hexagonal Sr<sub>4</sub>Au<sub>9</sub>In<sub>13</sub> in No. 187 | DFT (r2SCAN) | electronic density of states at the Fermi level N(E<sub>F</sub>) 0.41 per eV per atom
dissakisite CaLaMgAl<sub>2</sub>Si<sub>3</sub>O<sub>12</sub>(OH), temp. 300 K | DFT (r2SCAN) | a-axis κ<sub>ph</sub> within one 100 nm crystallite 2.4 W/m-K | lattice thermal conductivity along the b axis within a single 100 nm grain 3.3 W/m-K | intragrain lattice thermal conductivity along c for a grain size of 100 nm 2.1 W/m-K
cubic double perovskite strontium aluminum niobate, P dopant on an Al site (PAl), 1-in-4 replacement | r2SCAN+rVV10 | calculated largest E<sub>g</sub> near the Fermi energy 2.961 eV | calculated ε(lowest unoccupied) − ε(highest occupied) 0.000 eV
InAsP (P content 6.25%)/InAsP (P content 62.5%) interface on GaAs<sub>0.25</sub>Sb<sub>0.75</sub>(001) | HSE06 + SOC | CBO (second layer relative to the first layer) 0.260 eV | VBO (first layer relative to the second layer) 0.256 eV | calculated bandgap of the first layer 0.373 eV | calculated bandgap of the second layer 0.890 eV
C10H12CoNO7P in P-1 | r2SCAN+rVV10 | exfoliation energy per unit area 40.1 meV Å⁻² | E<sub>exfoliation</sub> 18 meV per atom | IE (monolayer) 4.17 eV | single-layer electron affinity 2.98 eV
C4H5N3S in P21/c | r2SCAN+rVV10 | energy separation ΔE to the next valence band 0.00 eV
hexagonal silver cobaltite (AgCoO<sub>2</sub>) in No. 194, temp. 300 K | r2SCAN+U | phonon frequency below which 50% of the heat is carried for a grain size of 100 nm 176 cm-1 | phonon frequency below which 90% of the heat is carried for a grain size of 100 nm 344 cm-1
Tl4AtCl3 in Cmmm | r2SCAN+rVV10 | energy separation ΔE to the next valence band 0.22 eV
tetragonal BaZnCl<sub>4</sub> in No. 88 | r2SCAN+rVV10 | magnetic moment 0.00 μB per atom
orthorhombic La<sub>4</sub>Pd<sub>3</sub>Al in No. 25 | DFT (r2SCAN) | σ<sub>abs</sub>/V for a small spherical nanoparticle in water at λ = 400–700 nm 22 μm²/μm³ | σ<sub>abs</sub>/V for a small spherical nanoparticle in water at λ = 700–1350 nm 6.1 μm²/μm³
MgBe2SeS2 in Cc | hybrid DFT (HSE06) | wavenumber of the lowest-lying optical phonon at the Brillouin zone centre (negative if imaginary) 94.78 cm-1
orthorhombic V<sub>2</sub>MoGe<sub>6</sub> in No. 21 | hybrid DFT (HSE06) | formation energy per atom -0.16 eV atom⁻¹
tetragonal Ag<sub>3</sub>Te<sub>2</sub> in No. 113 | r2SCAN+rVV10 | average partial charge on silver by Bader partitioning 0.15 e | average partial charge on tellurium by Bader partitioning -0.23 e
orthorhombic Nb<sub>3</sub>C<sub>2</sub> in No. 70 | DFT (r2SCAN) | orbital-resolved DOS at E<sub>F</sub> for Nb 4d (eV⁻¹ per Nb atom) 0.79 | orbital-resolved DOS at E<sub>F</sub> for C 2p (eV⁻¹ per C atom) 0.097
Cs3PaU2As6 in C2/m | r2SCAN+rVV10 | magnetic moment 0.00 μB per atom
tetragonal Ba<sub>2</sub>Zn<sub>5</sub>Ga<sub>3</sub> in No. 115 | DFT (r2SCAN) | ρλ along the worst axis 26.8 ×10⁻¹⁶ Ω m²